DFT results

Calculations on Tl2Ra2Ca2Cu3O10 in Imm2 with r2SCAN+U yield a magnetic moment of 0.00 Bohr magnetons per atom. With r²SCAN, we obtain for Li3Mn4Co5Sb4 in P-43m a magnetic moment of 1.14 Bohr magnetons per atom. With r²SCAN, we obtain for Al1 Fe1 La2 in Cm, No. 8 a magnetic moment of 0.33 Bohr magnetons per atom. With r2SCAN+rVV10, we obtain for Np1 Rb1 S2 in P63/mmc, No. 194 a magnetic moment of 1.00 Bohr magnetons per atom. With r²SCAN, we obtain for Ac3 Ge1 Se2 in Immm, No. 71 a magnetic moment of 0.00 Bohr magnetons per atom.